r2SCAN+rVV10 shifted to the HSE06 gap gives monoclinic Al2GeCl8 [C2/m] a real part of the refractive index for E ∥ b at 589 nm of 1.78, a n at 589 nm along the indicatrix axis 40° from the crystallographic c axis of 1.85 and a refractive index n at 34° from [100] (λ = 589 nm) of 1.88.
r2SCAN+rVV10 shifted to the HSE06 gap gives rhombohedral Rb3TaPoSe3 [R3m] a n(E ⊥ c) at 589 nm of 2.35 and a RI at 589 nm (along c) of 2.44.
r2SCAN+rVV10 shifted to the HSE06 gap gives trigonal KNaOsCl6 [P312] a n(E ⊥ c) at 589 nm of 1.97 and a RI at 589 nm (along c) of 1.88.
r2SCAN shifted to the HSE06 gap predicts that rhombohedral CuSb3(PO4)6 [R3] has a n(E ⊥ c) at 589 nm of 1.80 and a RI at 589 nm (along c) of 1.79.
r2SCAN+U+rVV10 shifted to the HSE06 gap gives monoclinic Mn(CO3)(SO4) [P2_1/m] a refractive index n for 589 nm light polarised nearly normal to the b–c plane of 1.88, a real part of the refractive index for E ∥ b at 589 nm of 1.94 and a n at 589 nm along the indicatrix axis 8° from the crystallographic c axis of 2.28.
r2SCAN+rVV10 shifted to the HSE06 gap predicts that TlNpBr6 [C2/m] has a real part of the refractive index for E ∥ b at 589 nm of 2.35, a n (λ = 589 nm, E nearly ⊥ ab) of 2.45 and a refractive index n at 8° from [100] (λ = 589 nm) of 2.65.
r2SCAN+rVV10 shifted to the HSE06 gap gives tetragonal Ca2MgO2Br2 [I4/mmm] a n(E ⊥ c) at 589 nm of 1.87 and a RI at 589 nm (along c) of 1.90.
r2SCAN+rVV10 shifted to the HSE06 gap gives rhombohedral ordered PbTe0.5S0.5 [R-3m] a n(E ⊥ c) at 589 nm of 6.16 and a RI at 589 nm (along c) of 5.73.
r2SCAN shifted to the HSE06 gap+SOC predicts that Sr2CdBiAs [Cmc21] has a refractive index along the a axis at 589 nm of 3.99, a real part of the refractive index for E ∥ b at 589 nm of 4.18 and a RI at 589 nm (along c) of 3.90.
r2SCAN+rVV10 shifted to the HSE06 gap gives trigonal ZnTc2O8 (zinc pertechnetate) [P-3m1] a n(E ⊥ c) at 589 nm of 2.14 and a RI at 589 nm (along c) of 2.15.
r2SCAN+rVV10 shifted to the HSE06 gap gives trigonal HgAlTeBr [P3m1] a n(E ⊥ c) at 589 nm of 2.59 and a RI at 589 nm (along c) of 2.50.
r2SCAN shifted to the HSE06 gap gives β-molybdenum disilicide a n(E ⊥ c) at 589 nm of 6.54 and a RI at 589 nm (along c) of 5.39. When MoSi2 (C11b, I4/mmm) is measured, the refractive index is 4.778 (single crystal, at 1239.8 nm, in the basal plane, ellipsometry) and the refractive index is 4.781 (single crystal, at 619.9 nm, along c, ellipsometry).
r2SCAN shifted to the HSE06 gap gives rhombohedral CaIn2TiO6 [R3] a n(E ⊥ c) at 589 nm of 2.14 and a RI at 589 nm (along c) of 2.08.
r2SCAN+rVV10 shifted to the HSE06 gap predicts that trigonal KTmGeCl6 [P312] has a n(E ⊥ c) at 589 nm of 1.88 and a RI at 589 nm (along c) of 1.82.
r2SCAN shifted to the HSE06 gap gives rhombohedral Ag3AsS3 (silver thioarsenite) [R3c] a n(E ⊥ c) at 589 nm of 3.04 and a RI at 589 nm (along c) of 2.78. Measurements on it find a refractive index of 3 (proustite, at 589 nm, in the basal plane) and a refractive index of 2.739 (proustite, along c).
r2SCAN shifted to the HSE06 gap predicts that monoclinic YbReSi2O7 [C2] has a real part of the refractive index for E ∥ b at 589 nm of 1.22, a refractive index n at 9° from [100] (λ = 589 nm) of 1.77 and a n (λ = 589 nm, E nearly ⊥ ab) of 1.99.
r2SCAN+rVV10 shifted to the HSE06 gap predicts that triclinic C26H30N8O6S2 [P-1] has a 589 nm refractive index along an indicatrix axis inclined at 14° to b of 1.64, a refractive index n at 27° from [100] (λ = 589 nm) of 1.83 and a n at 589 nm along the indicatrix axis 27° from the crystallographic c axis of 2.23.
r2SCAN+rVV10 shifted to the HSE06 gap predicts that triclinic C17H12Cl2N2O2Pb [P-1] has a refractive index n at 26° from [100] (λ = 589 nm) of 1.76, a 589 nm refractive index along an indicatrix axis inclined at 19° to b of 1.94 and a n at 589 nm along the indicatrix axis 32° from the crystallographic c axis of 2.01.
r2SCAN+U+rVV10 shifted to the HSE06 gap predicts that NaPbMnCl6 [C2] has a RI at 589 nm (along c) of 1.43, a real part of the refractive index for E ∥ b at 589 nm of 1.74 and a refractive index at 589 nm normal to the bc plane of 1.85.
r2SCAN shifted to the HSE06 gap gives monoclinic Ca2ScSbO6 [P2_1/m] a n at 589 nm along the indicatrix axis 3° from the crystallographic c axis of 1.94, a refractive index n for 589 nm light polarised nearly normal to the b–c plane of 1.94 and a real part of the refractive index for E ∥ b at 589 nm of 1.96.
r2SCAN+U shifted to the HSE06 gap gives orthorhombic ZnNiSnO(PO4)2 [Pnma] a refractive index along the a axis at 589 nm of 1.73, a real part of the refractive index for E ∥ b at 589 nm of 1.74 and a RI at 589 nm (along c) of 1.69.
r2SCAN shifted to the HSE06 gap+SOC gives rhombohedral Rb2LiNp3O12 [R-3m] a n(E ⊥ c) at 589 nm of 2.30 and a RI at 589 nm (along c) of 2.03.
r2SCAN shifted to the HSE06 gap gives orthorhombic Na2AgRuF8 [Cmmm] a refractive index along the a axis at 589 nm of 3.08, a real part of the refractive index for E ∥ b at 589 nm of 1.60 and a RI at 589 nm (along c) of 0.12.
r2SCAN shifted to the HSE06 gap gives monoclinic Na3ScPu2S6 [C2/m] a n(589 nm, E ⊥ ab) of 2.18, a refractive index along the a axis at 589 nm of 2.50 and a real part of the refractive index for E ∥ b at 589 nm of 2.55.